Mn5V4O12 (space group C2/c, #15) by derived from displacements and Berry phases for the dielectric response (r²SCAN+U) => lowest polar transverse optical phonon frequency ωTO 168 cm-1